Computed values

1. orthorhombic Ti8Cd2CuAg [#25]: DFT-r2SCAN unit cell volume (12 atoms) 206.0 Å³
2. hexagonal In2SeS [#187]: PBE+D3(BJ) unit cell volume 221.2 Å³, number of formula units Z 2
3. TaS2 [Fmm2]: rev-vdW-DF2 unit cell volume 234.7 Å³, number of atoms in the cell 12, volume per atom 19.56 Å³
4. tetragonal SmPt2Si2 [#139]: DFT-PBE unit cell volume (Z = 2) 177.2 Å³, volume per atom 17.72 Å³
5. orthorhombic YRhAl [#62]: DFT-r2SCAN unit cell volume 228.7 Å³, number of formula units Z 4
6. trigonal Ge6SSeTe4 [#164]: DFT-PBEsol unit cell volume 286.3 Å³, number of atoms in the cell 12
7. MnP-type nickel monosilicide [#62]: DFT-PBEsol unit cell volume 94.45 Å³, number of formula units Z 4
8. stenonite (Sr2Al(CO3)F5): DFT-r2SCAN unit cell volume (Z = 4) 615.4 Å³
9. Ni3CuIn2 [P-6m2]: DFT-PBE unit cell volume (6 atoms) 86.60 Å³, volume per atom 14.43 Å³
10. tetragonal YIn2AlN4 [#139]: PET-MAD-S 1.6 (machine-learned potential) unit cell volume (Z = 2) 194.7 Å³
11. monoclinic antimony pentoxide [#15]: revPBE+D3 unit cell volume 328.7 Å³, number of formula units Z 4
12. Ca4Ga5As [Cm]: DFT-r2SCAN unit cell volume (20 atoms) 451.4 Å³, volume per atom 22.57 Å³